α-quartz BeF2 (P3121) | DFT-r2SCAN | specific heat at constant volume at 298 K 1.05 J/(g K)
MoF5 (#57) | r2SCAN+U+rVV10 | specific heat at constant volume at 298 K 0.627 J/(g K)
Dy3FeGaS7 (P63) | DFT-r2SCAN | specific heat at constant volume at 298 K 0.327 J/(g K)
Rb2Co3S4 (Ibam) | DFT-r2SCAN | specific heat at constant volume at 298 K 0.437 J/(g K)